orthorhombic Zr₃GeO (Cmcm) / r2SCAN meta-GGA / absorption of a small sphere in water (400 to 700 nm) 16 μm²/μm³ / absorption of a small sphere in water (700 to 1350 nm) 5.6 μm²/μm³
tetragonal BiInSn₂Te₄ (I4̄m2) / r²SCAN+rVV10 / absorption of a small sphere in water (400 to 700 nm) 10 μm²/μm³ / absorption of a small sphere in water (700 to 1350 nm) 3.0 μm²/μm³
tetragonal Hf₂MnCu (P4/mmm) / r2SCAN meta-GGA / absorption of a small sphere in water (400 to 700 nm) 19 μm²/μm³ / absorption of a small sphere in water (700 to 1350 nm) 7.5 μm²/μm³
tetragonal MnRh₃Al₂ (P4/mmm) / r2SCAN meta-GGA / absorption of a small sphere in water (400 to 700 nm) 18 μm²/μm³ / absorption of a small sphere in water (700 to 1350 nm) 5.3 μm²/μm³